Calculated properties

1. InKSe2 (Pbca): r²SCAN unit cell volume (Z = 16) 2091 Å³
2. Ge2BiSc3Te8 (Pm): rev-vdW-DF2 cell volume V (14 atoms) 419.8 Å³
3. Y2Pd2Sn (Cmmm): r²SCAN conventional cell volume 222.7 Å³, number of formula units Z 2
4. verbeekite (PdSe2): HSEsol unit cell volume 242.0 Å³, number of atoms in the cell 12, volume per atom 20.17 Å³
5. CaYNi4In2 (Pmm2): r²SCAN unit cell volume 142.1 Å³, number of formula units Z 1, volume per atom 17.76 Å³
6. ordered Sc0.5In0.5N (Pmma): GGA-PBEsol volume of the unit cell 111.4 Å³, number of atoms in the cell 8, volume per atom 13.93 Å³
7. Mg2O6SiZr (R3): HSE conventional cell volume (hexagonal axes) 298.1 Å³, number of formula units Z 3
8. Hf2Rh2Y (I4/mmm): r²SCAN cell volume V (Z = 2) 214.3 Å³
9. W3MoS4Te4 (P3m1): r2SCAN+D3(BJ) volume of the unit cell 257.0 Å³, number of atoms in the cell 12
10. CaLa4Mg5 (P4/mmm): GGA-PBEsol conventional cell volume 300.0 Å³, number of atoms in the cell 10
11. IrSn (P2_13): GGA-PBE unit cell volume (8 atoms) 143.0 Å³, volume per atom 17.87 Å³
12. Mg5SeTe4 (I-4): GGA-PBE unit cell volume 670.1 Å³, number of formula units Z 2